{"compound": "Zr2Ir2NiCuAl2", "space_group": "P-4m2", "method": "HSE06 hybrid DFT", "density of states within about 0.4 eV of the Fermi level [states/eV per atom]": 0.502}
{"compound": "Pd4CuAgSn2", "space_group": "P4/nmm, tetragonal", "method": "WC", "density of states within about 0.4 eV of the Fermi level [states/eV per atom]": 0.408}
{"compound": "A15 Mo3Si", "space_group": "Pm-3n", "method": "HSE06 hybrid DFT", "density of states within about 0.4 eV of the Fermi level [states/eV per atom]": 0.388}
{"compound": "Ba2La2InGa3Al4", "space_group": "I4mm", "system": "on the lattice of Ba2Sr2InGa3Al4", "method": "DFT (PBEsol)", "density of states within about 0.4 eV of the Fermi level [states/eV per atom]": 0.723}
{"compound": "Ir2Si3Ge", "space_group": "Pm", "method": "DFT (PBEsol)", "density of states within about 0.4 eV of the Fermi level [states/eV per atom]": 0.352, "shear modulus (Hill average) [GPa]": 79.92, "Young's modulus (Hill average) [GPa]": 208.1, "highest zone-centre vibration of the computed cell [cm⁻¹]": 454.6, "energy of mixing from IrGe2 and IrSi2 in the Pnnm structure [meV/atom]": -2.781, "Poisson's ratio (Hill average)": 0.302}
{"compound": "VWMoRu", "space_group": "F-43m, cubic", "system": "titanium substituting for vanadium, 1/8 substitution", "method": "DFT (PBEsol)", "density of states within about 0.4 eV of the Fermi level [states/eV per atom]": 0.942}
{"compound": "Sr2Mg2Ag4AlIn3", "space_group": "Cm, monoclinic", "method": "HSE06 hybrid DFT", "density of states within about 0.4 eV of the Fermi level [states/eV per atom]": 0.354, "energy of mixing from SrMgAg2In2 and SrMgAg2Al2 in the P-3m1 structure [meV/atom]": 2.877}
{"compound": "Ta4AlC3", "space_group": "P63/mmc", "system": "W substituting for Ta (3-fold site), 12.5% W", "method": "vdW-DF2", "density of states within about 0.4 eV of the Fermi level [states/eV per atom]": 0.376}